{"formula": "orthorhombic Ca2Se3SiTe", "sg": "Amm2, no. 38", "xc": "mBEEF", "remark": "doubtful: the cell and its end members may not have kept one structure", "energy of mixing from Ca2SiSe4 and Ca2SiTe4 in the Cmmm structure [meV/atom]": -16.10}
{"formula": "La6GeS5", "sg": "C2/m", "xc": "r2SCAN+rVV10", "shear modulus [GPa]": 44.6, "Young's modulus [GPa]": 113, "Poisson ratio": 0.27, "density [g/cm³]": 5.63, "hydrostatic bulk modulus [GPa]": 80.8, "universal anisotropy index": 1.7}